ClHfK2Te2 (P63/mmc, No. 194) by r2SCAN+rVV10 (remark: the magnetic order is undecided) -> net magnetic moment μ 0.1 μB per atom
Cl2CuN4S4 (Pnma, No. 62) by r2SCAN+rVV10 shifted to the HSE06 gap -> lowest photon energy with direct absorption coefficient α_dir ≥ 1 μm⁻¹ 2.96 eV, calculated absorption onset relative to the band gap 0.22 eV, lowest photon energy with direct absorption coefficient α_dir ≥ 10 μm⁻¹ 3.01 eV, absorption coefficient at 589 nm from direct transitions 0.00 per μm, limiting efficiency of a 0.5-micrometre-thick solar cell based on the direct absorption spectrum 4.9 %
K5U2O4F9 (C2/c) by r²SCAN -> C44 17.9 GPa, C55 17.3 GPa, C66 17.1 GPa, C15 4.6 GPa, C25 1.0 GPa, C35 -1.1 GPa
La2YAgS5 (Cmc21) by r²SCAN -> effective mass of electrons 0.75 m_e
nickel substitution for cobalt at the type B interface between CoSi2(111) and Si(111), 1.95·10¹⁴ at./cm² by HSE (remark: the contact is strongly strained; an idealized interface; the same calculation in r2SCAN failed its lab check) -> E(Co site, 2nd CoSi2 atomic layer) − E(main interface site) 0.00 eV, energy difference ΔE (Co site in the bulk-like region of CoSi2 minus main interfacial site) -0.62 eV
NpO8S2 (C2/m, No. 12) by r2SCAN+U -> Vzz at the S nucleus -2.18 ×10²¹ V/m², S quadrupolar asymmetry parameter ηQ 0.10, S NQCC (absolute value) 3.66 MHz, highest ν_NQR(S) 1.83 MHz
LaRh6Si4 (P-6m2, No. 187) by r²SCAN -> temperature coefficient of resistance (TCR) at room temperature 0.38 % per K, ρ(77 K) 2.7 μΩ·cm, ρ_wire (8 nm, 300 K, best of three axes) 37 μΩ·cm, current-weighted MFP at room temperature 10 nm, Drude relaxation time at room temperature 19 fs, electronic thermal conductivity from the Wiedemann–Franz law at room temperature 34 W/m-K
MnFe2Co3 (P4/mmm) by r2SCAN+rVV10 -> near-Fermi-level density of states (DOS, window half-width ≈ 0.2 eV) 0.180 states/eV per atom, spin polarisation near the Fermi level 62.34 %, maximum site-projected spin moment 3.363 μ_B
Sc2ZrTe4 (C2/m) by r2SCAN+rVV10 -> C44 28.4 GPa, C55 23.6 GPa, C66 46.0 GPa, C15 -4.0 GPa, C25 3.3 GPa, C35 6.9 GPa
ordered CdTe0.5Se0.5 (I-42d, No. 122) by r2SCAN+rVV10 -> energy separation between the two highest valence bands 0.00 eV
AcCClN2 (P21/m, No. 11) by r²SCAN -> ΔE_hull 0.0 meV per atom, E_coh 5.92 eV atom⁻¹, density ρ 5.78 g/cc, heat of formation with spin-orbit effects included -1.513 eV atom⁻¹
Zn4OSe3 (P-43m) by HSE -> largest principal value of the lattice thermal conductivity tensor at room temperature (HSE06, phonon BTE) 8.07 W/m-K